Simulation summary

Q: What does r2SCAN give for Ba$_{7}$Pt$_{5}$ (space group C2/m, #12)?
A: The shear elastic modulus is 12.6 GPa, the elastic modulus is 33.3 GPa, the Poisson ratio is 0.33, the mass density is 7.55 g/cc, the inverse volume compressibility is 31.9 GPa and the universal elastic anisotropy (A$_{U}$) is 0.80.

Q: What does PET-OMat-S (machine-learned potential) give for TiWNiAl$_{5}$ (space group P2, #3) ([010] axis strained uniaxially by -1.5%)?
A: The energy relative to the unstrained structure is 2.801 meV/atom and the longitudinal stress in uniaxial tension (+) or compression (−) is -4.219 GPa.

Task: estimate the r2SCAN result for CuGaRhO$_{4}$ (space group P4$_{1}$22, #91).
Answer: minimum copper–oxygen bond distance d$_{min}$ 1.98 Å, minimum gallium–oxygen bond distance d$_{min}$ 1.99 Å and minimum rhodium–oxygen bond distance d$_{min}$ 2.03 Å

Task: estimate the r2SCAN result for NaAg$_{2}$AsO$_{4}$ (space group I$\bar{4}$2m, #121).
Answer: in-plane (ab) electron effective mass 0.35 m0 and c-axis electron effective mass 0.34 m0